DFT results

| Formula | Space group | System | Theory | Electron work function [eV] |
|---|---|---|---|---|
| LaNi2Ru3 | P6/mmm, hexagonal | (20-21) surface | r2SCAN meta-GGA | 3.74 |
| Hf3FeSi3 | C2/m, monoclinic | (100) surface | r2SCAN meta-GGA | 3.81 |